First-principles data

| Formula | Symmetry | Method | Result |
|---|---|---|---|
| B2 cesium bromide | - | DFT-PBEsol | cell volume 76.59 Å³; number of formula units Z 1 |
| Zr4ZnCdO | No. 2 | DFT (r2SCAN) | unit cell volume (14 atoms) 258.9 Å³ |
| CaAsPO6 | No. 188 | DFT (r2SCAN) | unit cell volume (Z = 2) 194.2 Å³ |
| La3Y3Bi3Te2Se | Cm | DFT-PBEsol | unit cell volume 734.9 Å³; number of atoms in the cell 24; volume per atom 30.62 Å³ |
| BaZr2Si2O | Pmmn | DFT (r2SCAN) | unit cell volume (Z = 2) 225.4 Å³; volume per atom 18.78 Å³ |
| Cd4Zn2Se3STe2 | No. 5 | hybrid DFT (HSE06) | unit cell volume 677.2 Å³; number of atoms in the cell 24; volume per atom 28.22 Å³ |
| Ag3Sb | Pmm2 | PET-OMat-S (machine-learned potential) | volume of the conventional unit cell 80.85 Å³; number of formula units Z 1 |
| Sb3O7F | No. 65 | DFT-PBE | unit cell volume 273.9 Å³; number of atoms in the cell 22; volume per atom 12.45 Å³ |